Simulation summary

MACE-MPA-0 (machine-learned potential) predicts that Ti8Ni (I4/mmm) has a C11 of 36.82 GPa, a C12 of 193.9 GPa, a C13 of 99.07 GPa, a C33 of 145.5 GPa and a C44 of 41.69 GPa.

rVV10 predicts that CClAs (I4mm) has a C11 of 5.52 GPa, a C12 of 7.51 GPa, a C13 of 2.29 GPa, a C33 of 17.91 GPa and a C44 of -2.11 GPa.